First-principles data

Task: estimate the DFT-r2SCAN result for xenotime YPO4 (I41/amd) (at 300 K).
Answer: cubic forces at classical thermal displacements percent of harmonic 13, four phonon percent of heat carrying phonons scattering 5 and tunnelling percent of conductivity 2

Q: What does DFT-r2SCAN give for ZrPd9Ga2 (P4/mmm)?
A: The mean Bader charge (Zr) is 1.83 e, the mean Bader charge (Pd) is -0.35 e and the mean Bader charge (Ga) is 0.66 e.

Task: estimate the DFT-HSE06 result for Cl7 I1 Ti3 (No. 8).
Answer: sizes of the largest moments within atomic spheres (Ti) 1.14 μB

Task: estimate the r²SCAN+rVV10 result for At3 Mo1 (No. 193).
Answer: field gradient Vzz (Mo) -0.83 ×10²¹ V/m², field gradient's asymmetry (Mo) 0.00, quadrupole coupling size (Mo) 0.443 MHz, highest NQR line (Mo) 0.133 MHz, field gradient Vzz (At) -85.9 ×10²¹ V/m² and field gradient's asymmetry (At) 0.48

Task: estimate the r²SCAN shifted to the HSE06 gap result for B1 C1 Li1 (No. 194).
Answer: refractive index at long wavelengths 3.05, electronic permittivity 9.31, refractive index at 589 nm 4.98, birefringence at long wavelengths 0.457, birefringence at 589 nm 1.531 and onset of direct absorption at 1 per μm 1.94 eV

Task: estimate the r²SCAN+rVV10 result for O7 S1 Te1 Th1 (No. 14).
Answer: field gradient Vzz (S) 2.86 ×10²¹ V/m², field gradient's asymmetry (S) 0.76, quadrupole coupling size (S) 4.80 MHz and highest NQR line (S) 2.62 MHz

Task: estimate the DFT-r2SCAN result for C6 Hf1 Nb5 (No. 12).
Answer: states at the Fermi level per eV per atom of its element (Hf 5d) 0.23, states at the Fermi level per eV per atom of its element (Nb 4d) 0.52 and states at the Fermi level per eV per atom of its element (C 2p) 0.17

Task: estimate the r²SCAN+SOC result for hole carriers in tetragonal Ag2CdI4 (No. 121).
Answer: Seebeck coefficient at 300 K (doping 1e+18 per cm³) 510 μV/K, Seebeck coefficient at 300 K (doping 1e+19 per cm³) 319 μV/K, Seebeck coefficient at 300 K (doping 1e+20 per cm³) 160 μV/K and Seebeck coefficient at 300 K (doping 1e+21 per cm³) 49 μV/K

Task: estimate the r²SCAN+U+rVV10 result for Ni5(TeO3)4Cl2 (C2/c).
Answer: mean Bader charge (Ni) 1.36 e, mean Bader charge (Te) 2.34 e, mean Bader charge (Cl) -0.70 e and mean Bader charge (O) -1.23 e

Task: estimate the DFT-r2SCAN result for Ag1 Ca1 P1 (No. 62) (at 600 K).
Answer: lattice thermal conductivity (a) 0.89 W/(m K), lattice thermal conductivity (b) 1.0 W/(m K) and lattice thermal conductivity (c) 0.73 W/(m K)

Q: What does r²SCAN+rVV10 give for a sheet of MgMn2O8?
A: The electron affinity is 6.62 eV.

Task: estimate the r²SCAN+rVV10 result for C12H17BO4S (No. 2).
Answer: volume 9.0 Å³/atom

Q: What does DFT (LDA) give for C5 Si4 Ti1 (No. 44)?
A: The volume is 10.7 Å³/atom.

Task: estimate the r²SCAN+rVV10 result for Ag(111) on Mo-ended Mo3Si(110) (A15 structure).
Answer: work of separation 2.85 J/m², work of adhesion (at most twice the metal's surface energy) 2.48 J/m², contact angle 0 degrees and spacing 2.01 Å

Task: estimate the DFT-PBEsol result for Ba1 Fe1 O6 Sb1 (No. 149) (spins alternating (0001) planes).
Answer: largest spin moment on one atom 2.260 μB and energy relative to the ferromagnetic start -2.98 meV per Fe atom

Q: What does DFT-HSE06 give for GeOCl2 (Pna21)?
A: The net magnetic moment is 0.00 μB/atom.

Task: estimate the DFT-r2SCAN result for VPtGa (F-43m) (remark: without LO-TO splitting).
Answer: highest zone-center phonon frequency 228 cm-1

Q: What does DFT-r2SCAN give for sulvanite-type Cu3TaSe4?
A: The bulk modulus is 38 GPa.

Q: What does DFT-r2SCAN give for Ag2 Ga4 Mg3 Zn2 (No. 164)?
A: The volume is 18.4 Å³/atom.

Task: estimate the r²SCAN+rVV10 result for Na2B2O4(OH)4·6H2O (P-1).
Answer: electron mass (at 16° from a) 1.3 m_e, electron mass (at 14° from [1−10]) 2.3 m_e and electron mass (at 5° from the normal to the ab plane) 4.8 m_e

Task: estimate the PBEsol+DMFT result for Bi1 Ni6 Sb1 (No. 65).
Answer: largest lasting moment of a d shell in the paramagnet 0.117 μB, largest instantaneous moment of a d shell 0.966 μB and mass enhancement of the quasiparticles 1.512

Task: estimate the DFT-PBEsol result for Cs2SrZnBr6 (Fm-3m).
Answer: volume 34.1 Å³/atom

Task: estimate the DFT-r2SCAN result for V_F^0 in Ba2 F6 Pd1 (No. 64) (site 16g at 0.08 0.16 0.84, F-rich).
Answer: unrelaxed formation energy 4.63 eV and change of net moment 1 μB

Q: What does DFT-r2SCAN give for Ge1 Nb1 O6 Sc1 (No. 102)?
A: The highest phonon frequency is 829 cm-1, the mean phonon frequency is 392 cm-1, the Debye temperature of the mean phonon frequency is 753 K, the widest phonon gap is 0 cm-1, the zero point energy is 73.0 meV/atom and the isochoric specific heat at 298 K is 0.538 J/(g K).